{"compound": "Ca2Rh3ZnGe4", "space_group": "P-4m2", "method": "r²SCAN", "energy above hull [meV/atom]": 114, "cohesive energy [eV/atom]": 4.38, "states at Fermi level [per eV per atom]": 0.57, "unenhanced Sommerfeld coefficient [mJ/(mol K²)]": 13.5, "density [g/cm³]": 6.83}
{"compound": "Zr₁₂In₃Bi", "space_group": "Pmmm, no. 47", "method": "r²SCAN", "energy above hull [meV/atom]": 25, "cohesive energy [eV/atom]": 5.14, "states at Fermi level [per eV per atom]": 0.95, "unenhanced Sommerfeld coefficient [mJ/(mol K²)]": 35.7, "density [g/cm³]": 7.55, "formation energy with spin-orbit coupling [eV/atom]": -0.273}
{"compound": "Ca₂IrBiN", "space_group": "P4/mmm, no. 123", "method": "r²SCAN", "energy above hull [meV/atom]": 97, "cohesive energy [eV/atom]": 4.42, "states at Fermi level [per eV per atom]": 0.46, "unenhanced Sommerfeld coefficient [mJ/(mol K²)]": 5.40, "density [g/cm³]": 7.52, "formation energy with spin-orbit coupling [eV/atom]": -0.743}
{"compound": "ScTiGe", "space_group": "P6̄2m, no. 189", "method": "r²SCAN", "energy above hull [meV/atom]": 84, "cohesive energy [eV/atom]": 4.91, "states at Fermi level [per eV per atom]": 0.55, "unenhanced Sommerfeld coefficient [mJ/(mol K²)]": 3.90, "density [g/cm³]": 4.92}
{"compound": "La6Co3Te", "space_group": "P21/m", "method": "r²SCAN", "energy above hull [meV/atom]": 109, "cohesive energy [eV/atom]": 4.32, "states at Fermi level [per eV per atom]": 0.68, "unenhanced Sommerfeld coefficient [mJ/(mol K²)]": 16.1, "density [g/cm³]": 6.63, "formation energy with spin-orbit coupling [eV/atom]": -0.312}
{"compound": "La₂Rh₃IrSb₄", "space_group": "P4̄m2, no. 115", "method": "r²SCAN", "energy above hull [meV/atom]": 16, "cohesive energy [eV/atom]": 5.04, "states at Fermi level [per eV per atom]": 0.57, "unenhanced Sommerfeld coefficient [mJ/(mol K²)]": 13.4, "density [g/cm³]": 9.65, "formation energy with spin-orbit coupling [eV/atom]": -0.884}
{"compound": "CoCu₁₄In", "space_group": "Amm2, no. 38", "method": "r²SCAN", "energy above hull [meV/atom]": 70, "cohesive energy [eV/atom]": 3.79, "states at Fermi level [per eV per atom]": 0.31, "unenhanced Sommerfeld coefficient [mJ/(mol K²)]": 11.5, "density [g/cm³]": 9.18}
{"compound": "IrPdIn₂", "space_group": "Fm3̄m, no. 225", "method": "r²SCAN", "energy above hull [meV/atom]": 59, "cohesive energy [eV/atom]": 4.35, "states at Fermi level [per eV per atom]": 0.47, "unenhanced Sommerfeld coefficient [mJ/(mol K²)]": 4.44, "density [g/cm³]": 12.8, "formation energy with spin-orbit coupling [eV/atom]": -0.327}
{"compound": "CeOsSi", "space_group": "P4/nmm, no. 129", "method": "r²SCAN", "energy above hull [meV/atom]": 19, "cohesive energy [eV/atom]": 6.29, "states at Fermi level [per eV per atom]": 0.94, "unenhanced Sommerfeld coefficient [mJ/(mol K²)]": 6.69, "density [g/cm³]": 9.71, "formation energy with spin-orbit coupling [eV/atom]": -0.695}
{"compound": "Y₂Ir₃AuGe₄", "space_group": "P4̄m2, no. 115", "method": "r²SCAN", "energy above hull [meV/atom]": 77, "cohesive energy [eV/atom]": 5.56, "states at Fermi level [per eV per atom]": 0.45, "unenhanced Sommerfeld coefficient [mJ/(mol K²)]": 10.7, "density [g/cm³]": 11.31, "formation energy with spin-orbit coupling [eV/atom]": -0.707}
{"compound": "Y3Rh8Cu", "space_group": "R3m", "method": "r²SCAN", "energy above hull [meV/atom]": 58, "cohesive energy [eV/atom]": 5.52, "states at Fermi level [per eV per atom]": 0.65, "unenhanced Sommerfeld coefficient [mJ/(mol K²)]": 18.2, "density [g/cm³]": 9.41}
{"compound": "Cu₃Ag", "space_group": "C2/m, no. 12", "method": "r²SCAN", "energy above hull [meV/atom]": 77, "cohesive energy [eV/atom]": 3.56, "states at Fermi level [per eV per atom]": 0.29, "unenhanced Sommerfeld coefficient [mJ/(mol K²)]": 2.76, "density [g/cm³]": 9.56}
{"compound": "ZnSc2Te4", "space_group": "Fd-3m", "method": "r²SCAN+rVV10", "energy above hull [meV/atom]": 17, "cohesive energy [eV/atom]": 4.04, "states at Fermi level [per eV per atom]": 0.03, "unenhanced Sommerfeld coefficient [mJ/(mol K²)]": 0.56, "density [g/cm³]": 5.34, "formation energy with spin-orbit coupling [eV/atom]": -1.157}
{"compound": "BaC₈", "space_group": "Fddd, no. 70", "method": "r²SCAN", "energy above hull [meV/atom]": 0.0, "cohesive energy [eV/atom]": 7.11, "states at Fermi level [per eV per atom]": 0.19, "unenhanced Sommerfeld coefficient [mJ/(mol K²)]": 3.96, "density [g/cm³]": 3.50}
{"compound": "TiIrPdAl", "space_group": "F-43m", "method": "r²SCAN", "energy above hull [meV/atom]": 37, "cohesive energy [eV/atom]": 5.78, "states at Fermi level [per eV per atom]": 0.58, "unenhanced Sommerfeld coefficient [mJ/(mol K²)]": 5.52, "density [g/cm³]": 10.62, "formation energy with spin-orbit coupling [eV/atom]": -0.895}
{"compound": "Sr₃Au₃Si", "space_group": "C2/m, no. 12", "method": "r²SCAN", "energy above hull [meV/atom]": 37, "cohesive energy [eV/atom]": 3.65, "states at Fermi level [per eV per atom]": 0.42, "unenhanced Sommerfeld coefficient [mJ/(mol K²)]": 6.93, "density [g/cm³]": 7.57, "formation energy with spin-orbit coupling [eV/atom]": -0.751}
{"compound": "Ag₈BiTe₆", "space_group": "R3̄, no. 148", "method": "r²SCAN+rVV10", "energy above hull [meV/atom]": 39, "cohesive energy [eV/atom]": 2.93, "states at Fermi level [per eV per atom]": 0.47, "unenhanced Sommerfeld coefficient [mJ/(mol K²)]": 16.5, "density [g/cm³]": 7.94, "formation energy with spin-orbit coupling [eV/atom]": -0.058}
{"compound": "MnPdAuZn", "space_group": "I-4m2", "method": "r²SCAN", "energy above hull [meV/atom]": 64, "cohesive energy [eV/atom]": 3.46, "states at Fermi level [per eV per atom]": 0.41, "unenhanced Sommerfeld coefficient [mJ/(mol K²)]": 3.88, "density [g/cm³]": 11.66, "formation energy with spin-orbit coupling [eV/atom]": -0.418}
{"compound": "NbMn2Pd9", "space_group": "P4/mmm", "method": "r²SCAN", "energy above hull [meV/atom]": 14, "cohesive energy [eV/atom]": 4.56, "states at Fermi level [per eV per atom]": 0.55, "unenhanced Sommerfeld coefficient [mJ/(mol K²)]": 15.5, "density [g/cm³]": 10.69}
{"compound": "Tb₃Ga₅", "space_group": "Pnma, no. 62", "method": "r²SCAN", "energy above hull [meV/atom]": 25, "states at Fermi level [per eV per atom]": 0.46, "unenhanced Sommerfeld coefficient [mJ/(mol K²)]": 8.64, "density [g/cm³]": 8.11}
{"compound": "TiNi₂Ru", "space_group": "P4/mmm, no. 123", "method": "r²SCAN", "energy above hull [meV/atom]": 70, "cohesive energy [eV/atom]": 5.45, "states at Fermi level [per eV per atom]": 0.66, "unenhanced Sommerfeld coefficient [mJ/(mol K²)]": 6.20, "density [g/cm³]": 8.94}
{"compound": "YZr₂Co₃", "space_group": "P4/mmm, no. 123", "method": "r²SCAN", "energy above hull [meV/atom]": 0.0, "cohesive energy [eV/atom]": 5.21, "states at Fermi level [per eV per atom]": 0.38, "unenhanced Sommerfeld coefficient [mJ/(mol K²)]": 5.34, "density [g/cm³]": 7.12}
{"compound": "ordered Sr₀.₄Ca₀.₆GaSi", "space_group": "P6̄m2, no. 187", "method": "r²SCAN", "energy above hull [meV/atom]": 2, "cohesive energy [eV/atom]": 3.70, "states at Fermi level [per eV per atom]": 0.40, "unenhanced Sommerfeld coefficient [mJ/(mol K²)]": 2.85, "density [g/cm³]": 3.87}
{"compound": "MgZr2Ag", "space_group": "P4mm", "method": "r²SCAN", "energy above hull [meV/atom]": 8, "cohesive energy [eV/atom]": 4.09, "states at Fermi level [per eV per atom]": 0.54, "unenhanced Sommerfeld coefficient [mJ/(mol K²)]": 5.08, "density [g/cm³]": 6.15}